1. CaSiSe$_3$ (P2$_1$/c): r2SCAN+rVV10 total magnetic moment 0.00 μB per formula unit